At the DFT (r2SCAN) level, Mg<sub>3</sub>Pt<sub>4</sub>Ga in I4/mmm shows a mean Mg Bader volume of 5.1 Å³, a mean Pt Bader volume of 23.7 Å³ and a mean Ga Bader volume of 11.6 Å³.
At the DFT (PBEsol) level, ordered CuAlSe<sub>1.5</sub>Te<sub>0.5</sub> in C2 shows a bulk modulus B of 69 GPa.
At the DFT (r2SCAN) level, TiW<sub>2</sub> in Fmmm shows a 3d-projected electron count per Ti site in the occupied bands of 2.9, an occupied Ti 3d band centre relative to E<sub>F</sub> of -1.31 eV, a 5d-projected electron count per W site in the occupied bands of 5.0 and an occupied W 5d band centre relative to E<sub>F</sub> of -2.46 eV.
According to DFT (r2SCAN), Y(SeO<sub>3</sub>)F in P2<sub>1</sub>/c has a CB effective mass m<sub>e</sub>* at 6° from the a* direction of 1.0 m_0, an electron effective mass along [010] of 1.8 m_0 and an electron effective mass in a direction tilted 6 degrees from the c axis of 4.0 m_0.
At the r²SCAN + SOC level, ZnGaAlTe<sub>3</sub>Se in P1 shows a ratio of electrical conductivity to relaxation time along the highest-conductivity axis at 900 K without doping of 0.00053 ×10¹⁸ per Ω m s, a σ/τ (no doping, second principal direction, T = 900 K) of 0.00048 ×10¹⁸ per Ω m s and an electrical conductivity divided by relaxation time (undoped, third-best conducting axis, 900 K) of 0.00026 ×10¹⁸ per Ω m s.
At the DFT (r2SCAN) level, Sr<sub>2</sub>Ni<sub>3</sub>PtGe<sub>4</sub> in P-4m2 shows a CIE L* of 77, a CIE a* of 3, a CIE b* of 10 and a C*<sub>ab</sub> of 11.
According to DFT (r2SCAN), ZrRhPdAl in F-43m has an average net Bader charge per Zr atom of 1.73 e, an average net Bader charge per Rh atom of -1.70 e, an average net Bader charge per Pd atom of -1.33 e and an average net Bader charge per Al atom of 1.31 e.
At the EAM (force field) level, Pd<sub>5</sub>Cu<sub>4</sub> in I4/mmm (+2% biaxial strain in the (100) plane) shows a strain-induced change in total energy of 7.568 meV/atom and an average in-plane stress (σ<sub>xx</sub> + σ<sub>yy</sub>)/2 (tensile > 0) of 4.418 GPa.
According to DFT (r2SCAN), V<sub>2</sub>Rh<sub>9</sub>Cu in P4/mmm has an unscreened Drude plasma energy of 5.09 eV, a lowest of the three principal unscreened plasma energies of 4.31 eV, an energy of the lowest plasmon mode of 9.33 eV, a LSPR quality factor −ε′/ε″ (λ = 633 nm) of 0.59, a solar energy absorption of an opaque layer of 24 % and a visible light transmission (VLT) through a 10 nm film of 7 %.
At the DFT (r2SCAN) level, PuRh<sub>3</sub> in Pm-3m shows a highest spin moment in any atom-centred sphere of 4.03 μB.
According to DFT (r2SCAN), Sr(NO3)2 in Pa-3 has an electronic contribution to the dielectric constant of 2.47, an ionic contribution to the dielectric constant of 3.16, a refr. index of 1.57, a birefringence magnitude of 0.000, a below-gap reflectance of 0.050 and an electronic polarizability of 9.21 Å³ per formula unit. In experiments on it, the electronic permittivity is 2.46 and the refractive index is 1.588 (single crystal, at 589 nm, 298 K).
According to DFT (r2SCAN), Hf<sub>5</sub>CuSn<sub>3</sub> in P6<sub>3</sub>/mcm has a calculated VBM–CBM gap of 0.00 eV.
At the DFT (r2SCAN) level, Zr<sub>3</sub>Co<sub>4</sub>Ge<sub>2</sub>Si<sub>2</sub> in Immm shows an atomic volume of 14.5 Å^3/atom.
At the r²SCAN+rVV10 level, hexagonal Mg(10-11)/rhombohedral InBO<sub>3</sub>(10-14) shows a shortest nearest-neighbor distance across the interface of 1.94 Å and an interface dipole of -0.39 eV.
At the DFT (r2SCAN) level, Tl<sub>2</sub>YNpO<sub>8</sub> in Cmmm shows a mean Tl Bader volume of 16.3 Å³, a mean Y Bader volume of 13.0 Å³, a mean Np Bader volume of 13.4 Å³ and a mean O Bader volume of 15.0 Å³.
At the DFT (r2SCAN) level, the (1 0 0) bismuth platinate surface in Fd-3m (terminated by a half-occupied layer of Bi<sub>2</sub>Pt<sub>2</sub>, with O beneath) shows a lowest empty surface level below the bottom of the conduction band of 0.36 eV and a mean of the two principal surface stresses (tension positive) of -1.4 N/m.